According to HSE06, the (111) surface of half-Heusler VRuSb [F-43m] (ending in V over Ru, from the bulk band edges) has a surface electron affinity of 3.4 eV. At the HSE06 level, LaYScAlO6 [R3] shows a calculated smallest direct gap of 6.270 eV. At the r2SCAN+rVV10 level, MgIn2Se2S2 [R-3m] (remark: without LO-TO splitting) shows a highest zone-center phonon of 406 cm-1. According to r2SCAN, LaYSc₂ [Fm-3m] has a unscreened plasma energy of free electrons of 3.67 eV, a lowest plasmon of 11.86 eV, a plasmonic quality −ε1/ε2 at 633 nm of 0.13, a sunlight absorbed by an opaque piece of 42 %, a daylight through a 10 nm film of 36 % and a mean interband ε2 from 800 to 2500 nm of 36. According to HSE06, CuHP2O6 [C2/c] has a calculated least direct gap of 3.95 eV and a calculated band gap with spin-orbit coupling of 3.80 eV. According to r2SCAN, MgZn3S4 [Pm] has an elastic constant (C46) of 0.0 GPa. At the r2SCAN+rVV10 level, C₉H₁₁N₃O₂S [P-1] shows an electrons per atom (filled shells, C 2p) of 2.6, a band centre from the valence band top (filled shells, C 2p) of -5.70 eV, an electrons per atom (filled shells, H 1s) of 0.6, a band centre from the valence band top (filled shells, H 1s) of -6.92 eV, an electrons per atom (filled shells, O 2p) of 4.3 and a band centre from the valence band top (filled shells, O 2p) of -5.64 eV. According to SCAN, MgAg₂GeS₄ [I-42m] has an electron effective mass of 0.21 m_e. At the r2SCAN+rVV10 with HSE06 band edges level, a potassium-on-zinc antisite defect in K₄ZnAs₂ [R-3m] shows a unpaired electrons (charge +2) of 1, a unpaired electrons (charge +1) of 0.00 and a unpaired electrons (charge 0) of 1. At the r2SCAN level, Ta₇(P₂O₇)₈ [P-1] shows a mean Bader charge (Ta) of 3.01 e, a mean Bader charge (P) of 3.90 e and a mean Bader charge (O) of -1.49 e. At the r2SCAN with HSE06 band edges level, zinc-site aluminum in ZnBe₃Se₄ [P-43m] (in the growth that favours it most) shows a formation energy with Fermi level in mid gap of 0.16 eV. According to rVV10, gamma-nitrogen (N) (at 4 GPa) has an electron effective mass of 0.90 m_e. At the r2SCAN+rVV10 level, LiPdPaS₃ [Cmcm] shows an electron mass (along a) of 4.1 m_e and an electron mass (along b) of 17 m_e. According to r2SCAN with HSE06 band edges, a zirconium-on-strontium antisite defect in NZP-type SrZr₄(PO₄)₆ has a transition level above valence band (+2/+1) of 3.47 eV, a transition level below conduction band (+2/+1) of 2.94 eV, a transition level above valence band (+1/0) of 4.28 eV, a transition level below conduction band (+1/0) of 2.13 eV, a transition level above valence band (0/-1) of 5.87 eV and a transition level below conduction band (0/-1) of 0.54 eV. At the r2SCAN level, the Mössbauer hyperfine parameters of 119Sn in Sr₃Au₈Sn₃ [Pnnm] shows a mean isomer shift against CaSnO3 or SnO2 of 1.86 mm/s. According to HSE06 with spin-orbit coupling, Cs₄Pb₃F₁₀ [I4/mmm] has a spin splitting at the conduction edge in HSE06 of 0.000 meV, a band gap with spin-orbit coupling in HSE06 of 3.09 eV, a spin splitting at the valence edge in HSE06 of 0.000 meV, a linear coefficient of the valence edge's spin splitting in HSE06 of 0.00 eV Å, a linear coefficient of the conduction edge's spin splitting in HSE06 of 0.00 eV Å and an excess of the least direct gap over the band gap with spin-orbit coupling in HSE06 of 0.00 eV.